formula & symmetry & system & method & result \\
\hline
MgIrSn & P4/nmm, #129 & - & r2SCAN & partial DOS of Ir 5d states at E$_F$ per eV and Ir atom 0.34; partial DOS of Sn 5s states at E$_F$ per eV and Sn atom 0.046; partial DOS of Sn 5p states at E$_F$ per eV and Sn atom 0.52 \\
omega-phase Ti & - & evaluated at temperature T = 300 K & r2SCAN & third- to second-order force ratio F$_3$/F$_2$ in percent at classical thermal displacements 13; percentage contribution of four-phonon processes to the scattering of heat-carrying phonons 15; coherences' conductivity κ$_C$ as a percentage of total lattice thermal conductivity 1 \\